| Compound | Symmetry | Method | Result |
|---|---|---|---|
| rhombohedral ZnPb3Se2Te2 | #160 | DFT (r2SCAN) | conventional cell volume (hexagonal axes) 730.3 Å³; number of formula units Z 3 |
| orthorhombic Zn2FeScO5 | #26 | r2SCAN+U | conventional cell volume 833.0 Å³; number of formula units Z 8; volume per atom 11.57 Å³ |
| hexagonal LiBa2CuSb2 | #187 | DFT (r2SCAN) | conventional cell volume (Z = 1) 182.7 Å³ |
| rock salt CdS | - | DFT (PBE) | conventional cell volume (8 atoms) 165.3 Å³ |
| FeCo7 | P-6m2 | DFT (r2SCAN) | conventional cell volume (8 atoms) 86.54 Å³ |
| orthorhombic BaZnO2 | #63 | DFT (r2SCAN) | conventional cell volume 247.8 Å³; number of atoms in the cell 16 |
| ZnCdTe2 | Pm | SevenNet-0 (machine-learned potential) | conventional cell volume 131.1 Å³; number of atoms in the cell 4 |
| orthorhombic LiBaYO3 | #63 | DFT (r2SCAN) | conventional cell volume (Z = 4) 351.1 Å³; volume per atom 14.63 Å³ |
| hexagonal YAuO2 | #194 | DFT-LDA | conventional cell volume 126.3 Å³; number of atoms in the cell 8 |
| monoclinic HfZrN2 | #12 | DFT (PBE) | conventional cell volume 191.1 Å³; number of formula units Z 4; volume per atom 11.95 Å³ |
| hexagonal Ir2B3 | #194 | DFT-LDA | conventional cell volume (10 atoms) 98.34 Å³; volume per atom 9.834 Å³ |
| rhombohedral FeBi2PbO6 | #146 | DFT (PBEsol) | conventional cell volume (hexagonal axes) 843.9 Å³; number of formula units Z 6 |
| Cd5S4Se | Imm2 | DFT (PBEsol) | conventional cell volume 509.0 Å³; number of formula units Z 2 |
| pyrite-type MnS2 | - | DFT (PBEsol) | conventional cell volume 161.0 Å³; number of atoms in the cell 12 |
| Mn3Co3AsSbP | P-6 | DFT (PBE) | conventional cell volume 118.7 Å³; number of formula units Z 1 |
| rhombohedral GeI3 | #148 | r2SCAN+D3(BJ) | conventional cell volume (hexagonal axes, 24 atoms) 1027 Å³ |
| Hf2PdZn | Fm-3m | DFT (r2SCAN) | conventional cell volume (Z = 4) 289.7 Å³ |
| orthorhombic LaHfNO2 | #51 | MACE-MPA-0 (machine-learned potential) | conventional cell volume 141.1 Å³; number of formula units Z 2 |
| orthorhombic VIr6Al5 | #71 | DFT (r2SCAN) | conventional cell volume 325.4 Å³; number of atoms in the cell 24 |
| Sc3Ti2Si3 | P63/mcm | DFT (r2SCAN) | conventional cell volume 283.8 Å³; number of formula units Z 2 |
| rhombohedral InGa4N3Sb2 | #160 | DFT (PBEsol) | conventional cell volume (hexagonal axes, Z = 3) 521.1 Å³; volume per atom 17.37 Å³ |
| SrCaPb2Te4 | Cmmm | hybrid DFT (HSE06) | conventional cell volume 557.2 Å³; number of formula units Z 2; volume per atom 34.83 Å³ |
| monoclinic Zr3FeSi3 | #12 | DFT (r2SCAN) | conventional cell volume 467.3 Å³; number of formula units Z 4 |
| Cd4ZnSe3S2 | Cm | DFT (PBEsol) | conventional cell volume (20 atoms) 507.0 Å³ |
| ScZrIr2 | P4/mmm | DFT (r2SCAN) | conventional cell volume 68.84 Å³; number of atoms in the cell 4 |
| monoclinic YAgSSe | #4 | AM05 | conventional cell volume 179.0 Å³; number of atoms in the cell 8 |
| orthorhombic Y2TiO5 | - | DFT (r2SCAN) | conventional cell volume 428.5 Å³; number of atoms in the cell 32 |
| Mn3W2Cl12 | C2/m | r2SCAN+U+rVV10 | conventional cell volume 846.9 Å³; number of atoms in the cell 34 |
| monoclinic Pb7S2Se2Te3 | #12 | DFT (r2SCAN) | conventional cell volume (28 atoms) 865.1 Å³ |
| tetragonal Rb2CdSiTe4 | #121 | r2SCAN+rVV10 | conventional cell volume 553.0 Å³; number of formula units Z 2 |
| tetragonal BaGaGeF | #129 | DFT (PBEsol) | conventional cell volume 172.6 Å³; number of atoms in the cell 8 |
| MnPt7 | Fm-3m | DFT (r2SCAN) | conventional cell volume 485.4 Å³; number of atoms in the cell 32 |